Computed values

BiCd2SbO6 (R3)
functional: r2SCAN with spin–orbit coupling
valence-band spin-splitting energy: 0.00 meV
spin-orbit-induced spin splitting in the conduction band: 5 meV
coefficient α of the linear-in-k spin splitting in the conduction band: 0.19 eV Å

Ti2(PO4)2(SO4) (Cc)
functional: r2SCAN with spin–orbit coupling
valence-band spin-splitting energy: 0.00 meV
spin-orbit-induced spin splitting in the conduction band: 12 meV

Cs2Ag2SeS (P21/m)
functional: r2SCAN with spin–orbit coupling
valence-band spin-splitting energy: 0.00 meV
coefficient α of the SOC-induced valence-band spin splitting: 0.00 eV Å
spin-orbit-induced spin splitting in the conduction band: 0.00 meV
coefficient α of the linear-in-k spin splitting in the conduction band: 0.00 eV Å

C6H8CaO7 (C2/m)
functional: r2SCAN with spin–orbit coupling
valence-band spin-splitting energy: 0.00 meV
coefficient α of the SOC-induced valence-band spin splitting: 0.00 eV Å
spin-orbit-induced spin splitting in the conduction band: 0.00 meV
coefficient α of the linear-in-k spin splitting in the conduction band: 0.00 eV Å

Hg2CdF6 (P42/mnm)
functional: r2SCAN with spin–orbit coupling
valence-band spin-splitting energy: 0.00 meV
coefficient α of the SOC-induced valence-band spin splitting: 0.00 eV Å
spin-orbit-induced spin splitting in the conduction band: 0.00 meV
coefficient α of the linear-in-k spin splitting in the conduction band: 0.00 eV Å

orthorhombic GaLiS₂ (Pna2₁, no. 33)
functional: r2SCAN with spin–orbit coupling
valence-band spin-splitting energy: 0.00 meV
coefficient α of the SOC-induced valence-band spin splitting: 0.05 eV Å
spin-orbit-induced spin splitting in the conduction band: 0.00 meV

hexagonal ScF₃ (P6/mmm, no. 191)
functional: r2SCAN with spin–orbit coupling
valence-band spin-splitting energy: 0.00 meV
coefficient α of the SOC-induced valence-band spin splitting: 0.00 eV Å
spin-orbit-induced spin splitting in the conduction band: 0.00 meV
coefficient α of the linear-in-k spin splitting in the conduction band: 0.00 eV Å

triclinic Sc₂SiO₇C (P-1, no. 2)
functional: r2SCAN with spin–orbit coupling
valence-band spin-splitting energy: 0.00 meV
coefficient α of the SOC-induced valence-band spin splitting: 0.00 eV Å
spin-orbit-induced spin splitting in the conduction band: 0.00 meV
coefficient α of the linear-in-k spin splitting in the conduction band: 0.00 eV Å

monoclinic TaCaO₂N (P2₁/c, no. 14)
functional: r2SCAN with spin–orbit coupling
valence-band spin-splitting energy: 0.00 meV
coefficient α of the SOC-induced valence-band spin splitting: 0.00 eV Å
spin-orbit-induced spin splitting in the conduction band: 0.00 meV
coefficient α of the linear-in-k spin splitting in the conduction band: 0.00 eV Å

monoclinic C₁₁H₁₅ClN₄ (P2₁, no. 4)
functional: r2SCAN with spin–orbit coupling
valence-band spin-splitting energy: 3 meV
spin-orbit-induced spin splitting in the conduction band: 0.00 meV

YSc3C2S2 (P3m1)
functional: r2SCAN with spin–orbit coupling
valence-band spin-splitting energy: 0.00 meV
spin-orbit-induced spin splitting in the conduction band: 0.00 meV
coefficient α of the linear-in-k spin splitting in the conduction band: 0.05 eV Å

orthorhombic ScYO₃ (Ibca, no. 73)
functional: r2SCAN with spin–orbit coupling
valence-band spin-splitting energy: 0.00 meV
coefficient α of the SOC-induced valence-band spin splitting: 0.00 eV Å
spin-orbit-induced spin splitting in the conduction band: 0.00 meV
coefficient α of the linear-in-k spin splitting in the conduction band: 0.00 eV Å

Na3I2Br (I4/mmm)
functional: r2SCAN with spin–orbit coupling
valence-band spin-splitting energy: 0.00 meV
coefficient α of the SOC-induced valence-band spin splitting: 0.00 eV Å
spin-orbit-induced spin splitting in the conduction band: 0.00 meV
coefficient α of the linear-in-k spin splitting in the conduction band: 0.00 eV Å

NaTl5Br6 (C2/m)
functional: r2SCAN with spin–orbit coupling
valence-band spin-splitting energy: 0.00 meV
coefficient α of the SOC-induced valence-band spin splitting: 0.00 eV Å
spin-orbit-induced spin splitting in the conduction band: 0.00 meV
coefficient α of the linear-in-k spin splitting in the conduction band: 0.00 eV Å

Rb6Si10O23 (P-62m)
functional: r2SCAN with spin–orbit coupling
valence-band spin-splitting energy: 0.00 meV
spin-orbit-induced spin splitting in the conduction band: 0.00 meV

rhombohedral LiRbB₂Br₈ (R-3, no. 148)
functional: r2SCAN with spin–orbit coupling
valence-band spin-splitting energy: 0.00 meV
coefficient α of the SOC-induced valence-band spin splitting: 0.00 eV Å
spin-orbit-induced spin splitting in the conduction band: 0.00 meV
coefficient α of the linear-in-k spin splitting in the conduction band: 0.00 eV Å

SnNb2O6 (R3)
functional: r2SCAN with spin–orbit coupling
valence-band spin-splitting energy: 2 meV
spin-orbit-induced spin splitting in the conduction band: 14 meV
coefficient α of the linear-in-k spin splitting in the conduction band: 0.08 eV Å

monoclinic BiYO₂S (P2₁/m, no. 11)
functional: r2SCAN with spin–orbit coupling
valence-band spin-splitting energy: 0.00 meV
coefficient α of the SOC-induced valence-band spin splitting: 0.00 eV Å
spin-orbit-induced spin splitting in the conduction band: 0.00 meV
coefficient α of the linear-in-k spin splitting in the conduction band: 0.00 eV Å

monoclinic K₃CsAs₂O₅ (Cm, no. 8)
functional: r2SCAN with spin–orbit coupling
valence-band spin-splitting energy: 0.00 meV
spin-orbit-induced spin splitting in the conduction band: 0.00 meV

CsGeI2Br (Cm)
functional: r2SCAN with spin–orbit coupling
valence-band spin-splitting energy: 0.00 meV
coefficient α of the SOC-induced valence-band spin splitting: 0.26 eV Å
spin-orbit-induced spin splitting in the conduction band: 24 meV
coefficient α of the linear-in-k spin splitting in the conduction band: 0.81 eV Å

orthorhombic Ag₃Cl₂F (Cmc2₁, no. 36)
functional: r2SCAN with spin–orbit coupling
valence-band spin-splitting energy: 17 meV
spin-orbit-induced spin splitting in the conduction band: 0.00 meV

orthorhombic K₂AsH (Cmcm, no. 63)
functional: r2SCAN with spin–orbit coupling
valence-band spin-splitting energy: 0.00 meV
coefficient α of the SOC-induced valence-band spin splitting: 0.00 eV Å
spin-orbit-induced spin splitting in the conduction band: 0.00 meV
coefficient α of the linear-in-k spin splitting in the conduction band: 0.00 eV Å

rhombohedral CdSeF₆ (R-3, no. 148)
functional: r2SCAN with spin–orbit coupling
valence-band spin-splitting energy: 0.00 meV
coefficient α of the SOC-induced valence-band spin splitting: 0.00 eV Å
spin-orbit-induced spin splitting in the conduction band: 0.00 meV
coefficient α of the linear-in-k spin splitting in the conduction band: 0.00 eV Å

monoclinic CsCdS₃C₃N₃ (P2₁/c, no. 14)
functional: r2SCAN with spin–orbit coupling
valence-band spin-splitting energy: 0.00 meV
coefficient α of the SOC-induced valence-band spin splitting: 0.00 eV Å
spin-orbit-induced spin splitting in the conduction band: 0.00 meV
coefficient α of the linear-in-k spin splitting in the conduction band: 0.00 eV Å